{"formula": "La2Co2Si", "sg": "R-3m", "xc": "OFR2", "remark": "doubtful: it includes the strain energy of another functional's geometry", "formation energy [eV/atom]": -0.4}
{"formula": "Cs2RbCdF5", "sg": "Immm", "xc": "r2SCAN shifted to the HSE06 gap", "refractive index at 589 nm (along a)": 1.52, "refractive index at 589 nm (along b)": 1.51, "refractive index at 589 nm (along c)": 1.52}
{"formula": "InSbO4", "sg": "P21/c", "xc": "DFT-r2SCAN", "strongest infrared line [cm-1]": 473, "strongest infrared line's intensity [km/mol]": 1187, "total infrared intensity [km/mol]": 4442, "highest polar longitudinal frequency [cm-1]": 758}
{"formula": "HfRuPtCu", "sg": "Pmmm", "xc": "DFT-r2SCAN", "states at Fermi level with spin-orbit coupling [per eV per atom]": 0.77, "cohesive energy with spin-orbit coupling [eV/atom]": 5.89}
{"formula": "Y5Co2B6", "sg": "R-3m", "xc": "DFT-r2SCAN", "unscreened plasma energy of free electrons [eV]": 2.06, "least unscreened plasma energy over polarisations [eV]": 1.13, "lowest plasmon [eV]": 16.60, "sunlight absorbed by an opaque piece [%]": 51, "daylight through a 10 nm film [%]": 20, "width of hyperbolic range [eV]": 0.00}
{"formula": "LaYTe3", "sg": "Cmcm", "case": "(001) surface, ending in half a plane of LaTe over Te, from the bulk band edges", "xc": "DFT-HSE06", "surface electron affinity [eV]": 4.2}
{"formula": "PdO2", "sg": "R-3m", "xc": "MACE-MPA-0+D3(BJ) (machine-learned potential)", "lowest optical phonon at the zone centre (negative if imaginary) [cm⁻¹]": 437.3}
{"formula": "ScMg2Au2", "sg": "Pmmn", "xc": "DFT-r2SCAN", "formation energy [eV/atom]": -0.6}
{"formula": "Na7Ga2P5", "sg": "P2_1/m", "xc": "DFT-r2SCAN", "electrons per atom (filled shells, Ga 4s)": 1.0, "band centre from the valence band top (filled shells, Ga 4s) [eV]": -7.27, "electrons per atom (filled shells, Ga 4p)": 2.0, "electrons per atom (filled shells, P 3p)": 4.2, "band centre from the valence band top (filled shells, P 3p) [eV]": -2.32}
{"formula": "La5Pb3Se", "sg": "P6_3/mcm", "case": "neutral carbon interstitial, supercell of 36 atoms", "xc": "r2SCAN+SOC", "density of states within about 0.4 eV of the Fermi level [states/eV per atom]": 0.572}
{"formula": "Co8Ru", "sg": "I4/mmm", "xc": "MACE-MPA-0 (machine-learned potential)", "shear modulus (Hill average) [GPa]": 106.4, "Young's modulus (Hill average) [GPa]": 271.3, "elastic constant C11 [GPa]": 366.7, "elastic constant C12 [GPa]": 84.39, "elastic constant C13 [GPa]": 154.0, "elastic constant C33 [GPa]": 295.2}
{"formula": "AgTaO3", "sg": "Pm-3m", "xc": "DD-r2SCANH", "calculated smallest direct gap [eV]": 4.050}
{"formula": "ordered Cs0.5Rb1.5KAs", "sg": "P3m1", "xc": "DFT-PBEsol", "lowest optical phonon at the zone centre (negative if imaginary) [cm⁻¹]": 37.92}
{"formula": "RbCr3Se3", "sg": "P63/m", "xc": "r2SCAN + SOC", "magnetic anisotropy constant [MJ/m³]": -0.67, "magnetic anisotropy energy [meV per magnetic atom]": -0.24}
{"formula": "CrFeIr", "sg": "P-6m2", "xc": "DFT-r2SCAN", "field gradient Vzz (Cr) [×10²¹ V/m²]": 3.99, "field gradient's asymmetry (Cr)": 0.00, "quadrupole coupling size (Cr) [MHz]": 14.5, "highest NQR line (Cr) [MHz]": 7.23, "field gradient Vzz (Fe) [×10²¹ V/m²]": 2.24, "field gradient's asymmetry (Fe)": 0.00}
{"formula": "Li3AuS2", "sg": "Ibam", "case": "electrons", "xc": "HSE06 + SOC", "highest power factor over relaxation time (300 K) [×10¹⁰ W/(m K² s)]": 5.3, "highest power factor over relaxation time (600 K) [×10¹⁰ W/(m K² s)]": 15, "highest power factor over relaxation time (900 K) [×10¹⁰ W/(m K² s)]": 25}